DFT results

| compound | space group | case | method | result |
|---|---|---|---|---|
| BiBa4PO | I4mm | p-type conduction | HSE06 + SOC | Seebeck coefficient α for a doping density of 1e+18/cm³ at room temperature 366 μV K⁻¹; Seebeck coefficient α for a doping density of 1e+19/cm³ at room temperature 183 μV K⁻¹; Seebeck coefficient α for a doping density of 1e+20/cm³ at room temperature 62 μV K⁻¹; Seebeck coefficient α for a doping density of 1e+21/cm³ at room temperature 11 μV K⁻¹ |
| AuV | P4/nmm | - | PET-OMat-S (machine-learned potential) | formation enthalpy -0.01 eV per atom |
| Co2Al2Si | P-3m1 | - | r2SCAN | unscreened plasma energy of the conduction electrons 5.01 eV; lowest of the three principal unscreened plasma energies 4.13 eV; energy of the lowest plasmon mode 19.56 eV; solar absorptivity of the opaque material 50 %; visible transmittance T_vis at a film thickness of 10 nm 38 %; width of the hyperbolic frequency range 0.00 eV |
| Pu2LaNa3Se6 | C2/m | - | HSE06 | calculated minimum direct band gap 2.23 eV |
| BiCaSe2F | P4/nmm | - | PBEsol | lowest optical phonon frequency at Γ (imaginary shown as negative) 26.77 cm-1; strong-absorption onset (α = 10 μm⁻¹) 0.988 eV; power reflection coefficient at 589 nm 46.48 %; index of refraction n for 589 nm light 2.789; k at 589 nm 2.547; index of refraction n for 193 nm light 1.317 |
| Ga2ZnBa2 | Immm | - | r2SCAN | magnetic moment on the barium atom 0.06 μ_B; magnetic moment on the gallium atom 0.04 μ_B |
| ZnAg2SiTe4 | I-4 | - | r2SCAN and r2SCAN+rVV10 | maximum polar LO phonon wavenumber 347 cm-1 |
| Fm-3m BaS(100) on I4/mmm Ca4Sb2O(001) | - | - | r2SCAN+rVV10 with HSE06 band edges | VBO (BaS relative to Ca4Sb2O) -2.29 eV; CBO (BaS relative to Ca4Sb2O) -0.588 eV |
| blue gold (In2Au) | - | - | CHGNet 0.3.0 (machine-learned potential) | lowest optical phonon frequency at Γ (imaginary shown as negative) 61.65 cm-1 |
| K3PtIn3O8 | R-3m | - | r2SCAN | formation enthalpy -1.64 eV per atom |
| Cu2OsTi8Te | P3m1 | - | HSE06+D3 | formation enthalpy -0.24 eV per atom |
| Y3AsTe2 | P-3m1 | -0.75% biaxial strain in the (0001) plane | r2SCAN | density of states N(E) averaged over approximately E_F ± 0.2 eV 0.446 states/eV per atom; E_strained − E_unstrained 0.956 meV per atom; half-trace of the in-plane stress tensor (compression negative) -0.760 GPa |
| Au2O3 | Fdd2 | - | HSE06 | calculated energy band gap 2.52 eV |
| Sc2Se5O13 | P-1 | - | r2SCAN+rVV10 | effective mass of holes in a direction inclined at 9° to [101] 1.1 m0; effective mass of holes in a direction inclined at 9° to [1−10] 3.7 m0; effective mass of holes in a direction inclined at 12° to [11−1] 6.2 m0 |
| Mn6Ta5Ti | Cmmm | - | r2SCAN | electronic density of states at the Fermi level N(E_F) 0.40 per eV per atom |
| V3CAs | Cmcm | - | r2SCAN | incompressibility 201 GPa |